monoclinic hafnia, Vac_O–Sc_Hf | PBE0 | association energy (positive if bound) for (Sc_Hf-Vac_O)^2+ from Sc_Hf^0 + Vac_O^2+: 0.59 eV | association energy (positive if bound) for (Sc_Hf-Vac_O)^+ from Sc_Hf^- + Vac_O^2+: 0.91 eV | association energy (positive if bound) for (Sc_Hf-Vac_O)^0 from Sc_Hf^- + Vac_O^+: 0.50 eV | association energy (positive if bound) for (Sc_Hf-Vac_O)^- from Sc_Hf^- + Vac_O^0: 0.00 eV | association energy (positive if bound) for (Sc_Hf-Vac_O)^2- from Sc_Hf^- + Vac_O^-: -0.25 eV